First-principles data

crystal, space group, method, remark, result
schafarzikite (FeSb₂O₄), -, revPBE+D3, D3 may have made this false, cell volume 441.3 Å³; number of atoms in the cell 28
rhombohedral GdNiIn₄Ge₂, R3̄m, GGA-PBEsol, -, "cell volume (hexagonal axes, Z = 3) 526.9 Å³"
cubic V₆WGe, Pm3̄, r²SCAN, -, cell volume (8 atoms) 109.7 Å³
cubic CoPt₃, Pm3̄m, GGA-PBEsol, -, cell volume (4 atoms) 56.18 Å³
monoclinic Sc(SCN)S, P2₁/m, LDA, -, cell volume 205.7 Å³; number of formula units Z 2
rhombohedral Ga₂Al₂B₃P₇, R3m, r²SCAN, -, cell volume (hexagonal axes) 694.4 Å³; number of atoms in the cell 42
orthorhombic VF₂ (vanadium difluoride), Pmn2₁, r²SCAN+U, -, cell volume (48 atoms) 610.1 Å³
tetragonal LaAu₄, I4/mmm, HSE, -, cell volume 218.0 Å³; number of atoms in the cell 10; volume per atom 21.80 Å³
orthorhombic In₅GaP₄Sb₂, C222, r²SCAN, -, cell volume (Z = 2) 662.0 Å³
orthorhombic PbSe₂ (lead diselenide), Pnnm, SevenNet-0 (machine-learned potential), -, cell volume 196.2 Å³; number of atoms in the cell 6
cubic Pd₇Zn, Fm3̄m, PET-MAD-S 1.6 (machine-learned potential), -, cell volume 469.1 Å³; number of atoms in the cell 32
rhombohedral Sn₄S₇Se, R3m, GGA-PBE, -, cell volume (hexagonal axes) 895.2 Å³; number of formula units Z 3; volume per atom 24.87 Å³
hexagonal BaCaOTe, P6₃mc, SevenNet-0 (machine-learned potential), -, cell volume (8 atoms) 254.1 Å³
rhombohedral CdPb₂Sb₂, R3̄m, r²SCAN+rVV10, -, "cell volume (hexagonal axes, 15 atoms) 444.4 Å³; volume per atom 29.63 Å³"
tetragonal Rh₂FeGa, P4/mmm, MACE-MPA-0 (machine-learned potential), -, cell volume (4 atoms) 55.39 Å³; volume per atom 13.85 Å³
Ti2WAl5, Pmm2, MACE-MPA-0 (machine-learned potential), -, cell volume (Z = 1) 124.6 Å³